First-principles data

1. Au2BaH8 in I4/mmm, tetragonal: r2SCAN cell volume V 330.9 Å³, number of atoms in the cell 22, volume per atom 15.04 Å³
2. Ga5NP4 in Imm2: PET-OMat-S (machine-learned potential) unit cell volume (20 atoms) 375.4 Å³
3. Pt3Pd2Co4Fe in Pmm2, orthorhombic: EAM (force field) cell volume 129.5 Å³, number of formula units Z 1, volume per atom 12.95 Å³
4. AlAuBr4 in R-3m, rhombohedral: PBE+D3 volume of the conventional unit cell (hexagonal axes) 466.7 Å³, number of atoms in the cell 18
5. Ni6FeZr in P4/mmm, tetragonal: r2SCAN volume of the conventional unit cell 94.84 Å³, number of formula units Z 1, volume per atom 11.86 Å³
6. niccolite (nickel arsenide): MACE-MPA-0 (machine-learned potential) cell volume 58.48 Å³, number of formula units Z 2
7. ZrMgLi in P4/nmm, tetragonal: r2SCAN unit cell volume (Z = 2) 130.6 Å³
8. cubic perovskite thallium manganese chloride: PBEsol unit cell volume 118.5 Å³, number of atoms in the cell 5
9. ScYN2 in Pmmn, orthorhombic: PBE unit cell volume 105.1 Å³, number of formula units Z 2
10. Hf4Ge4Se3S in I4mm, tetragonal: HSE06 volume of the conventional unit cell 441.2 Å³, number of formula units Z 2
11. ZrV4W in F-43m: PBEsol unit cell volume (Z = 4) 355.8 Å³, volume per atom 14.83 Å³
12. ilmenite-type zinc metasilicate: PET-MAD-S 1.6 (machine-learned potential) cell volume (hexagonal axes, 30 atoms) 268.4 Å³, volume per atom 8.946 Å³
13. Nb2FeAlBa4O12 in Amm2, orthorhombic: PBE unit cell volume (Z = 2) 542.8 Å³
14. Al3Ga3P2As3Sb in Cm: PET-MAD-S 1.6 (machine-learned potential) unit cell volume (24 atoms) 551.3 Å³
15. LiPtRhO4 in P4122: r2SCAN cell volume 317.2 Å³, number of atoms in the cell 28
16. CdZnBa4 in P2/m, monoclinic: PET-MAD-S 1.6 (machine-learned potential) cell volume V 269.3 Å³, number of formula units Z 1
17. Ru3Sc3Ge2Si in P-62m, hexagonal: r2SCAN volume of the conventional unit cell 141.7 Å³, number of formula units Z 1
18. ordered ZnGe0.5Si0.5As2 in I-42m, tetragonal: HISS volume of the conventional unit cell (16 atoms) 347.8 Å³
19. In2SeS in R3m: PET-MAD-S 1.6+D3(BJ) (machine-learned potential) unit cell volume (hexagonal axes, 24 atoms) 664.0 Å³, volume per atom 27.67 Å³
20. PtK2Se2 in C2/m, monoclinic: r2SCAN cell volume V (10 atoms) 271.0 Å³
21. BiGa2Al3As6 in P3m1: r2SCAN volume of the conventional unit cell (12 atoms) 296.8 Å³, volume per atom 24.73 Å³
22. Heusler InPd2Dy: r2SCAN volume of the conventional unit cell 308.7 Å³, number of atoms in the cell 16
23. B2 PtTi in Pm-3m, cubic: PET-OMat-S (machine-learned potential) cell volume 32.05 Å³, number of formula units Z 1
24. V4Ta3 in I4/mmm, tetragonal: HSE06 volume of the conventional unit cell 214.2 Å³, number of atoms in the cell 14
25. Li5TaO5 in I-4: r2SCAN conventional cell volume (Z = 2) 196.7 Å³, volume per atom 8.940 Å³
26. NbZrN2 in Pmma, orthorhombic: SevenNet-0 (machine-learned potential) conventional cell volume (Z = 2) 93.04 Å³
27. VTiHf3N5 in Imm2, orthorhombic: PBE (remark: doubtful) conventional cell volume (20 atoms) 216.2 Å³
28. ordered Zr0.5Ti0.5N in P4/mmm, tetragonal: WC cell volume (4 atoms) 43.25 Å³
29. V4CoSe8 in C2/m: r2SCAN unit cell volume 504.6 Å³, number of atoms in the cell 26
30. ReP3 in Pnma, orthorhombic: r2SCAN cell volume V (16 atoms) 248.3 Å³, volume per atom 15.52 Å³
31. Si3Sb4 in P31c, trigonal: PET-OMat-S (machine-learned potential) unit-cell volume 845.6 Å³, number of atoms in the cell 28
32. V4LiO10 in P2_1, monoclinic: r²SCAN+U volume of the unit cell (Z = 2) 375.9 Å³